DFT results

1. α-BeH2 in Ibam: PET-OMATPES (a learned potential that was trained on r2SCAN), at its own relaxed structure and not DFT's cell volume V 284.0 Å³, number of atoms in the cell 36
2. Na$_4$TeO$_5$ in P$\bar{1}$: r2SCAN cell volume V 242.6 Å³, number of atoms in the cell 20
3. AlBPSb in P3m1: HSE06 unit cell volume (4 atoms) 77.32 Å³
4. titanium(IV) oxide (TiO$_2$) in P6$_3$/mmc: LDA unit cell volume (Z = 4) 284.4 Å³
5. GaAlP$_2$ in P3m1: SevenNet-0 (machine-learned potential) cell volume 83.45 Å³, number of atoms in the cell 4, volume per atom 20.86 Å³
6. Ti2Zn3Si in P63/mmc: r2SCAN volume of the unit cell (Z = 2) 172.4 Å³
7. BeNiF$_6$ in P$\bar{1}$: r2SCAN+rVV10 unit cell volume 192.0 Å³, number of formula units Z 2
8. ZnSiPAs in I2$_1$2$_1$2$_1$: r2SCAN volume of the unit cell (Z = 4) 322.2 Å³